Compound, Space group, Theory, Electronic heat capacity coefficient γ [mJ/(mol K²)]
IrPtRh₂, I4/mmm, PBEsol+DMFT, 12.108